r²SCAN gives Al1 Pd1 Zr1 [P$\bar{6}$2m] an E above hull of 0.0 meV atom⁻¹, an atomisation energy per atom of 5.26 eV atom⁻¹, a density of states at the Fermi energy of 0.30 per eV per atom, a band value of the electronic specific heat coefficient of 2.16 mJ/(mol K²) and a density of 7.03 g/cm^3.